According to WC, Li2Ta2Se3S [P3m1, no. 156] has a computed band gap of 0.62 eV.